{"formula": "6H-zinc sulfide", "sg": "P63mc", "xc": "DFT (r2SCAN)", "lowest optical phonon at the zone centre (negative if imaginary) [cm⁻¹]": 43.14, "mean electronic relative permittivity": 5.416, "long-wavelength refractive index (mean over directions)": 2.327, "birefringence (extraordinary less ordinary index)": 0.008, "expt.": "ZnS (phase not stated): electronic permittivity = 5.1; ZnS (wurtzite, P63mc): size of the birefringence = 0.004 (single crystal, at 1400 nm); ZnS (zincblende, F-43m): refractive index = 2.25 (at 10600 nm)"}
{"formula": "rhombohedral Ge1 O1 V2", "sg": "R3m", "xc": "DFT (r2SCAN)", "lowest optical phonon at the zone centre (negative if imaginary) [cm⁻¹]": 79.71}
{"formula": "rhombohedral Pb7 Se4 Te3", "sg": "R3m", "xc": "MACE-MPA-0 (machine-learned potential)", "lowest optical phonon at the zone centre (negative if imaginary) [cm⁻¹]": 19.86}
{"formula": "Ga5N2As3", "sg": "R3m", "case": "at 3 GPa", "xc": "MACE-MPA-0 (machine-learned potential)", "lowest optical phonon at the zone centre (negative if imaginary) [cm⁻¹]": 40.72}
{"formula": "ZnBr3", "sg": "C2", "xc": "DFT-PBEsol", "lowest optical phonon at the zone centre (negative if imaginary) [cm⁻¹]": 28.40, "mean electronic relative permittivity": 3.820, "long-wavelength refractive index (mean over directions)": 1.954}
{"formula": "cubic Co3 Mn1", "sg": "Pm-3m", "xc": "DFT (LDA)", "lowest optical phonon at the zone centre (negative if imaginary) [cm⁻¹]": 232.2}
{"formula": "orthorhombic Ir1 Mn1 Rh1 Sn1", "sg": "Pmmm", "case": "on the lattice of MnCoIrSn", "xc": "DFT-PBEsol", "lowest optical phonon at the zone centre (negative if imaginary) [cm⁻¹]": 128.0}
{"formula": "orthorhombic gallium", "sg": "Cmcm", "xc": "hybrid DFT (HSE06)", "lowest optical phonon at the zone centre (negative if imaginary) [cm⁻¹]": 46.79}
{"formula": "rhombohedral ordered Rb0.5K0.5Ba0.5Sr0.5Cl3", "sg": "R3", "xc": "PET-OMAD-S+D3(BJ) (machine-learned potential)", "lowest optical phonon at the zone centre (negative if imaginary) [cm⁻¹]": 58.25}
{"formula": "tetragonal Br2 Cl4 Mo1 Rb2", "sg": "I4/mmm", "xc": "hybrid DFT (HSE06)", "lowest optical phonon at the zone centre (negative if imaginary) [cm⁻¹]": -26.59}
{"formula": "rhombohedral Al3 As5 B1 Ga1", "sg": "R3m", "case": "+1.5% biaxial strain in the (0001) plane", "xc": "GFN1-xTB (tight binding)", "lowest optical phonon at the zone centre (negative if imaginary) [cm⁻¹]": 33.61}
{"formula": "rutile tin dioxide", "case": "-3% uniaxial strain along [001]", "xc": "MACE-MPA-0 (machine-learned potential)", "lowest optical phonon at the zone centre (negative if imaginary) [cm⁻¹]": 108.3}